First-principles data

* HgZn4Se3STe (Pm): Stillinger-Weber (force field) conventional cell volume (20 atoms) 482.7 Å³
* orthorhombic CuTa$_{2}$O$_{6}$ (Imm2): r2SCAN cell volume 217.3 Å³, number of atoms in the cell 18
* rhombohedral Pd$_{2}$Ni$_{3}$Sn$_{2}$ (R$\bar{3}$m): r2SCAN+rVV10 unit cell volume (hexagonal axes) 302.5 Å³, number of formula units Z 3
* orthorhombic BaSrMn$_{2}$As$_{4}$ (Amm2): r2SCAN volume of the conventional unit cell 799.0 Å³, number of formula units Z 4, volume per atom 24.97 Å³
* hexagonal BeO (P6$_{3}$mc): r2SCAN cell volume (8 atoms) 54.96 Å³
* rhombohedral RbNb(BO$_{3}$)$_{2}$ (R$\bar{3}$m): r2SCAN conventional cell volume (hexagonal axes, 30 atoms) 394.5 Å³
* monoclinic K$_{3}$LuF$_{6}$ (C2/m): r2SCAN unit cell volume (20 atoms) 368.4 Å³
* hexagonal RbSrLa(PO$_{4}$)$_{2}$ (P6$_{4}$): r2SCAN unit cell volume (Z = 3) 596.7 Å³, volume per atom 15.30 Å³
* monoclinic Rb$_{2}$MnMoBr$_{6}$ (P2/c): r2SCAN+U+rVV10 conventional cell volume 634.6 Å³, number of atoms in the cell 20
* orthorhombic LaPtSiGe (Amm2): PBEsol unit-cell volume (Z = 4) 318.5 Å³, volume per atom 19.91 Å³
* monoclinic Mg$_{4}$STe$_{2}$Se (Pm): r2SCAN unit cell volume 230.8 Å³, number of formula units Z 1
* monoclinic NaFeTi$_{3}$O$_{8}$ (Cm): r2SCAN+U unit-cell volume (Z = 2) 291.2 Å³, volume per atom 11.20 Å³
* cubic Ba$_{4}$C$_{3}$F (Pm$\bar{3}$m): LDA unit cell volume (8 atoms) 180.9 Å³, volume per atom 22.61 Å³
* alamosite (PbSiO$_{3}$): PET-OMATPES (a learned potential that was trained on r2SCAN), at its own relaxed structure and not DFT's volume of the conventional unit cell (Z = 12) 896.4 Å³
* orthorhombic Sr$_{3}$Cu$_{2}$O$_{5}$ (Cmmm): r2SCAN cell volume 276.0 Å³, number of atoms in the cell 20
* orthorhombic Cs$_{2}$S$_{3}$ (Cmc2$_{1}$): r2SCAN cell volume V (Z = 4) 702.8 Å³
* MgTi$_{2}$O$_{4}$ spinel (Fd$\bar{3}$m): r2SCAN cell volume V (56 atoms) 609.8 Å³, volume per atom 10.89 Å³
* trigonal NiCu$_{3}$Al$_{6}$ (P3m1): EAM (force field) unit cell volume (10 atoms) 159.1 Å³
* triclinic Ag$_{2}$Al$_{2}$Se$_{2}$TeS (P1): mBEEF unit cell volume 203.1 Å³, number of formula units Z 1
* tetragonal FeCo$_{4}$ (I4/mmm): MACE-MPA-0 (machine-learned potential) cell volume V (Z = 2) 112.1 Å³
* LaNdBiO2 (P4/mmm): MACE-MPA-0 (machine-learned potential) unit cell volume 231.5 Å³, number of formula units Z 2
* SrAu2MgGe (Imm2): r2SCAN cell volume V (10 atoms) 222.2 Å³, volume per atom 22.22 Å³
* monoclinic Na$_{3}$WN$_{3}$ (Cc): r2SCAN unit cell volume (56 atoms) 850.6 Å³
* trigonal Nb$_{2}$Ti$_{4}$Mo$_{3}$ (P$\bar{3}$m1): PBEsol volume of the conventional unit cell 143.7 Å³, number of formula units Z 1, volume per atom 15.97 Å³
* orthorhombic Li$_{2}$HPO$_{4}$ (Pnma): r2SCAN unit cell volume 321.0 Å³, number of formula units Z 4
* tetragonal BaMgPb (P4/nmm): optB88-vdW unit-cell volume 204.6 Å³, number of formula units Z 2
* tetragonal PoAlGaS$_{4}$ (I$\bar{4}$): PBEsol volume of the unit cell 325.7 Å³, number of atoms in the cell 14
* MgCdZn2O4 (Amm2): LDA volume of the unit cell (16 atoms) 210.2 Å³
* Na2ZrF6 (P-31m): PBEsol unit cell volume 126.6 Å³, number of formula units Z 1
* tetragonal AlCdPt$_{2}$In$_{2}$ (P$\bar{4}$m2): r2SCAN volume of the unit cell (Z = 1) 124.0 Å³, volume per atom 20.66 Å³
* tetragonal BaPtGe$_{3}$ (I4mm): HSE06 unit cell volume 214.9 Å³, number of formula units Z 2, volume per atom 21.49 Å³
* rhombohedral Cs$_{6}$PbCl$_{8}$ (R$\bar{3}$): r2SCAN+rVV10 unit cell volume (hexagonal axes, Z = 3) 1705 Å³